First-principles data

Q: What does r²SCAN give for Mg2Cu (space group P-3m1)?
A: The cell volume V is 109.8 Å³ and the number of formula units Z is 2.

Q: What does LDA give for Cd3HgS6Zn2 (space group P3m1)?
A: The unit cell volume is 264.6 Å³, the number of formula units Z is 1 and the volume per atom is 22.05 Å³.

Q: What does r2SCAN+rVV10 give for SnSbSe3 (space group R-3)?
A: The cell volume (hexagonal axes) is 855.0 Å³ and the number of formula units Z is 6.

Task: estimate the HSE result for CuInSiTe4 (space group I-4).
Answer: unit cell volume (Z = 2) 446.3 Å³

Task: estimate the GGA-PBEsol result for Nb6RhNi (space group Pm-3).
Answer: unit cell volume (8 atoms) 130.5 Å³

Task: estimate the r2SCAN+rVV10 result for Ga2O6Ti7 (space group C2/m).
Answer: volume of the conventional unit cell 351.9 Å³, number of formula units Z 2 and volume per atom 11.73 Å³

Q: What does r²SCAN give for IrNZr3 (space group Cmcm)?
A: The conventional cell volume is 338.8 Å³, the number of atoms in the cell is 20 and the volume per atom is 16.94 Å³.

Q: What does vdW-DF2 give for Cl4Cs2Hg (space group Pnma)?
A: The volume of the unit cell is 1067 Å³, the number of atoms in the cell is 28 and the volume per atom is 38.09 Å³.

Q: What does HSEsol give for Tl2Cd3Se4 (space group C222)?
A: The unit cell volume (Z = 2) is 503.5 Å³.

Q: What does r2SCAN+rVV10 give for As3Ba6Se (space group P21/c)?
A: The cell volume is 806.0 Å³ and the number of atoms in the cell is 20.

Q: What does GGA-PBE give for B4Ir4Tm (space group P42/n)?
A: The unit cell volume is 230.4 Å³ and the number of formula units Z is 2.

Task: estimate the GGA-PBEsol result for NiP3Si2 (space group Imm2).
Answer: volume of the conventional unit cell 204.0 Å³, number of atoms in the cell 12 and volume per atom 17.00 Å³